DFT results

## As2 Ca1 Sn2 in R3̄m
vdW-DF-cx results
net moment per formula unit: 0.00 μB